First-principles data

## NaBaAgSnTe2S2 [C2, No. 5]
PBEsol results
remark: doubtful: the cell and its end members may not have kept one structure
formation energy referenced to the I-4 phases of NaBaAgSnS4 and NaBaAgSnTe4: 18.56 meV atom⁻¹